Computed values

With r²SCAN, we obtain for Pb₈ScZr₇ (Cm) a cell volume (Z = 2) of 788.8 Å³.
With r²SCAN, we obtain for Y2RuZnC (P4/mmm) a cell volume (5 atoms) of 94.90 Å³.
With r2SCAN+D4, we obtain for AsOSSbSe (P2₁/c) a cell volume of 471.2 Å³ and a number of formula units Z of 4.
With GGA-PBE, we obtain for Hf₃N₄ (Fd3̄m) a cell volume of 748.0 Å³, a number of atoms in the cell of 56 and a volume per atom of 13.36 Å³.
Calculations on ordered BaMg₀.₇₅Zn₀.₂₅ (P4/mmm) with PET-OMAD-S (machine-learned potential) yield a cell volume of 297.0 Å³, a number of atoms in the cell of 8 and a volume per atom of 37.13 Å³.
Calculations on cubic Laves phase Rh₂Y with revPBE+D3 yield a cell volume (Z = 8) of 410.9 Å³ and a volume per atom of 17.12 Å³.
With r2SCAN+rVV10, we obtain for AgI₄LaO₁₂ (Cc) a cell volume of 2285 Å³, a number of atoms in the cell of 144 and a volume per atom of 15.87 Å³.
Calculations on CsRb3MgF6 (R-3c) with r²SCAN yield a cell volume (hexagonal axes, Z = 6) of 1304 Å³.
Calculations on B1 BrLi with MACE-MPA-0 (machine-learned potential) yield a cell volume of 168.9 Å³ and a number of formula units Z of 4.
Calculations on LuSbPNF2 (Pm) with GGA-PBE yield a cell volume of 219.6 Å³, a number of formula units Z of 2 and a volume per atom of 18.30 Å³.
With SCAN0, we obtain for AgCuHgSe₄Si (I4̄) a cell volume (Z = 2) of 379.0 Å³.
With HSE, we obtain for O₄TaY (Cmc2₁) a cell volume of 316.1 Å³ and a number of formula units Z of 4.